With r2SCAN meta-GGA, we obtain for YHf2 (space group P6/mmm) a net spin moment of 0.00 μB per atom.
With r²SCAN+rVV10, we obtain for MnPtSeS3 (space group Cm) a net spin moment of 0.50 μB per atom.
Calculations on In5Ti2Cl12 (space group C2/m) with r²SCAN+U+rVV10 yield a net spin moment of 0.00 μB per atom.
With r²SCAN+U+rVV10, we obtain for KYCoBr6 (space group C2) a net spin moment of 0.00 μB per atom.
With r²SCAN+U+rVV10, we obtain for CsCdMnCl6 (space group C2) a net spin moment of 0.44 μB per atom.
With r2SCAN meta-GGA, we obtain for Cu3Cr4Se8 (space group Imm2) a net spin moment of 0.74 μB per atom.
With r²SCAN+rVV10, we obtain for Tl3CrSb2Te6 (space group C2/m) a net spin moment of 0.25 μB per atom.
Calculations on Ti5WMn4 (space group P4/mmm) with r2SCAN meta-GGA yield a net spin moment of 0.00 μB per atom.
With rMS-RPBEl, we obtain for YFeB (space group P4/nmm) (at 4 GPa) a net spin moment of 0.51 μB per atom.
With r²SCAN+U, we obtain for SrVO3 (space group Cmcm) a net spin moment of 0.20 μB per atom.
Calculations on TlCuAmSe3 (space group Cmcm) with r²SCAN+rVV10 yield a net spin moment of 0.00 μB per atom.
With r2SCAN meta-GGA, we obtain for SrRhAl3Si3 (space group Pmm2) a net spin moment of 0.00 μB per atom.
With HSE06 hybrid DFT, we obtain for KCdI3 (space group Pnma) a net spin moment of 0.00 μB per atom.
With r²SCAN+rVV10, we obtain for Rb3PuCl6 (space group P21/c) a net spin moment of 0.50 μB per atom.
Calculations on K2Mn3Po4 (space group Ibam) with r²SCAN+rVV10 yield a net spin moment of 0.00 μB per atom.
Calculations on Mn2AuS4 (space group Fd-3m) with r2SCAN meta-GGA yield a net spin moment of 1.00 μB per atom.
With r²SCAN+rVV10, we obtain for ThTe2Br2 (space group C2/m) a net spin moment of 0.00 μB per atom.
Calculations on α-Ga2O3 (space group R-3c) with DFT (PBEsol) yield a net spin moment of 0.00 μB per atom.
Calculations on C4H12CuN2O4 (space group P21/c) (at 1 GPa) with PBEsol+U+SOC yield a net spin moment of 0.04 μB per atom.
Calculations on InAlSn3N4 (space group P3m1) with r²SCAN+rVV10 (remark: the magnetic order is undecided) yield a net spin moment of 0.05 μB per atom.
With r2SCAN meta-GGA, we obtain for YbRhGaGe (space group Pnma) a net spin moment of 0.00 μB per atom.
Calculations on EuY2O4 (space group Fd-3m) with r²SCAN+rVV10 yield a net spin moment of 0.00 μB per atom.
With r2SCAN meta-GGA, we obtain for NiInZrS3 (space group P21/m) a net spin moment of 0.00 μB per atom.
With r²SCAN+rVV10, we obtain for Pa2Ir6B (space group Fm-3m) a net spin moment of 0.00 μB per atom.